## HgCu2Ba4Tl2O10 (space group I4/mmm)
r²SCAN results
C11: 137 GPa
C12: 50.9 GPa
C13: 48.2 GPa
C33: 120 GPa
C44: 18.5 GPa
C66: 46.9 GPa

## C24H16Cd2N18 (space group P-1)
r²SCAN+rVV10 results
C44: 4.7 GPa
C55: 4.8 GPa
C66: 8.8 GPa
C14: 2.6 GPa
C15: 3.6 GPa
C16: 5.9 GPa

## Mo2Ba2N5 (space group C2/m)
r²SCAN results
C11: 157 GPa
C12: 93.4 GPa
C13: 45.9 GPa
C22: 191 GPa
C23: 75.0 GPa
C33: 122 GPa

## C28H28Br2Cd2N4O10 (space group P-1)
r²SCAN+rVV10 results
C11: 23.9 GPa
C12: 14.1 GPa
C13: 12.2 GPa
C22: 41.0 GPa
C23: 8.6 GPa
C33: 14.4 GPa

## Pd17La7P12 (space group C2/m)
r²SCAN results
C44: 45.5 GPa
C55: 54.5 GPa
C66: 46.2 GPa
C15: 8.8 GPa
C25: -0.9 GPa
C35: -6.7 GPa

## SnPt7Ge2 (space group I4/mmm)
r²SCAN results
C11: 280 GPa
C12: 190 GPa
C13: 170 GPa
C33: 263 GPa
C44: 51.4 GPa
C66: 104 GPa

## (C6H4O2)(C6I2F4) (space group P-1)
r²SCAN+rVV10 results
C44: 9.1 GPa
C55: 11.4 GPa
C66: 5.6 GPa
C14: -5.3 GPa
C15: 8.5 GPa
C16: -3.9 GPa

## Zn2Au2MgY (space group P-3m1)
r²SCAN results
C11: 173 GPa
C12: 92.7 GPa
C13: 56.3 GPa
C33: 109 GPa
C44: 26.4 GPa
C14: -0.3 GPa

## CrSb2 (space group C2/c)
r²SCAN results
C11: 114 GPa
C12: 40.1 GPa
C13: 39.8 GPa
C22: 99.8 GPa
C23: 34.3 GPa
C33: 45.1 GPa

## BaHfSi2O7 (space group C2)
r²SCAN results
C44: 95.9 GPa
C55: 88.3 GPa
C66: 48.6 GPa
C15: -11.2 GPa
C25: 45.5 GPa
C35: 14.5 GPa

## Ta2HfSe4S2 (space group Pm)
r²SCAN+rVV10 results
C46: 0.6 GPa

## Sn2Bi2Te5 (space group P-3m1)
r²SCAN+rVV10 results
C11: 68.1 GPa
C12: 21.6 GPa
C13: 19.6 GPa
C33: 32.9 GPa
C44: 23.4 GPa
C14: -12.4 GPa

## AgBS2 (space group C2/c)
r²SCAN+rVV10 results
C11: 156 GPa
C12: 38.9 GPa
C13: 60.5 GPa
C22: 33.3 GPa
C23: 10.0 GPa
C33: 81.3 GPa

## SnNiCe (space group Pnma)
r²SCAN results
C11: 118 GPa
C12: 37.6 GPa
C13: 64.2 GPa
C22: 125 GPa
C23: 66.1 GPa
C33: 78.0 GPa

## C15H8ClNO2 (space group P-1)
r²SCAN+rVV10 results
C24: -0.5 GPa
C25: 2.7 GPa
C26: -0.7 GPa
C34: -6.2 GPa
C35: 4.2 GPa
C36: -3.8 GPa

## AlAgSe2 (space group P-4m2)
r²SCAN+rVV10 results
C11: 99.0 GPa
C12: 31.7 GPa
C13: 53.7 GPa
C33: 88.6 GPa
C44: 17.3 GPa
C66: 8.1 GPa